DFT results

Compound  Symmetry  Theory  Result
Hg₅Se₄Te  Imm2, #44  PET-OMAD-S (machine-learned potential)  conventional cell volume (20 atoms) 598.3 Å³
scandium copper tin sulfide (ScCuSnS₃)  Ama2, #40  DFT-PBEsol  unit cell volume 451.2 Å³; number of formula units Z 4